## AlLa₃S₆ [Cmc2₁]
r2SCAN+rVV10 results
m_e* along a: 0.54 m_0
effective electron mass in the b direction: 2.0 m_0
electron effective mass m_e* along the c direction: 3.7 m_0

## BMg₂O₅Sc [Pbam]
r²SCAN results
electron effective mass m_e* along the c direction: 0.70 m_0
effective electron mass in the b direction: 8.0 m_0
m_e* along a: 8.3 m_0

## Br₄Cl₂OsTl₂ [C2/m]
r2SCAN+rVV10 results
effective mass of electrons normal to the (100) plane: 3.1 m_0
effective electron mass in the b direction: 7.5 m_0
electron effective mass m_e* along the c direction: 9.2 m_0

## KCu7CdO2(SeO3)2Cl9 [C2/m]
r²SCAN results
effective electron mass in the b direction: 3.5 m_0
m_e* along a: 6.2 m_0
electron effective mass m_e* along the c direction: 16 m_0

## Ac₂CsIO₈ [P2/m]
r²SCAN results
effective electron mass in the b direction: 0.49 m_0
electron mass in a direction 17° away from the perpendicular to the b–c plane: 0.82 m_0
electron effective mass along a direction 17° from [001]: 2.5 m_0

## Al₂AsBi [I-42d]
r2SCAN+rVV10 results
m_e* in the ab plane: 0.20 m_0
electron effective mass m_e* along the c direction: 0.30 m_0

## C₈H₁₇N₅O₅Zn [C2]
r2SCAN+rVV10 results
electron effective mass m_e* along the c direction: 5.8 m_0

## SrCeCuSe2S [Cmcm]
r2SCAN+rVV10 results
m_e* along a: 0.49 m_0
effective electron mass in the b direction: 0.80 m_0
electron effective mass m_e* along the c direction: 1.2 m_0

## Ba₆C₁₃Ca₆MgO₃₉ [R3]
r²SCAN results
m_e* in the ab plane: 2.2 m_0
electron effective mass m_e* along the c direction: 5.9 m_0

## Mn2SCl2 [P-3m1]
r2SCAN+rVV10 results
m_e* in the ab plane: 1.0 m_0

## CaO₁₂P₃TaTi [R3c]
r2SCAN+U results
m_e* in the ab plane: 12 m_0
electron effective mass m_e* along the c direction: 16 m_0

## GaO₉V₃ [C2/c]
r²SCAN results
electron effective mass along a direction 7° from [001]: 3.3 m_0
electron mass in a direction 7° away from the perpendicular to the b–c plane: 4.6 m_0
effective electron mass in the b direction: 5.7 m_0

## C₁₃H₁₇NO [P2₁]
r2SCAN+rVV10 results
m_e* along a: 2.8 m_0
effective electron mass in the b direction: 15 m_0

## AcK₃La₂Se₆ [C2/m]
r2SCAN+rVV10 results
effective electron mass in the b direction: 0.60 m_0
electron mass in a direction 6° away from the perpendicular to the b–c plane: 0.61 m_0
electron effective mass along a direction 6° from [001]: 0.68 m_0

## BaMnMoO₆ [P312]
r2SCAN+U results
m_e* in the ab plane: 2.5 m_0

## Ag₃P₄S₁₂Tl₅ [C2/c]
r2SCAN+rVV10 results
electron effective mass along a direction 15° from [001]: 0.68 m_0
electron mass in a direction 15° away from the perpendicular to the b–c plane: 1.4 m_0
effective electron mass in the b direction: 2.0 m_0

## Ac₂RbS₆U [R3]
r2SCAN+rVV10 results
m_e* in the ab plane: 14 m_0
electron effective mass m_e* along the c direction: 7.8 m_0

## Cl₄LiRbSr [P2₁/m]
r2SCAN+rVV10 results
effective electron mass in the b direction: 0.42 m_0
electron effective mass along a direction 2° from [001]: 0.43 m_0
electron mass in a direction 2° away from the perpendicular to the b–c plane: 0.54 m_0

## Ba₂FeSbSe₅ [Pnma]
r2SCAN+rVV10 results
effective electron mass in the b direction: 2.2 m_0
electron effective mass m_e* along the c direction: 8.9 m_0
m_e* along a: 49 m_0

## CaIrO₆Si [P-31c]
r²SCAN results
m_e* in the ab plane: 2.1 m_0
electron effective mass m_e* along the c direction: 9.2 m_0

## AsBr₆K₂Li [R-3]
r2SCAN+rVV10 results
m_e* in the ab plane: 0.88 m_0
electron effective mass m_e* along the c direction: 0.54 m_0

## Ba₂OSe [Pmn2₁]
r2SCAN+rVV10 results
m_e* along a: 0.31 m_0
effective electron mass in the b direction: 0.48 m_0
electron effective mass m_e* along the c direction: 1.2 m_0

## BaF₆HgPd [C2]
r²SCAN results
electron mass in a direction 15° away from the perpendicular to the b–c plane: 1.8 m_0
electron effective mass along a direction 15° from [001]: 2.3 m_0
effective electron mass in the b direction: 3.0 m_0

## C₁₈H₁₅ClN₂ [P-1]
r2SCAN+rVV10 results
electron mass 12° off the [11−1] direction: 4.0 m_0
electron mass in a direction 17° away from the perpendicular to the b–c plane: 38 m_0